| crystal | symmetry | method | theoretical band gap [eV] |
|---|---|---|---|
| Rb3OCl | Pnma | HSE06 | 2.65 |
| Ru2PtCu2Al3 | Cmm2 | HSE06 | 0.00 |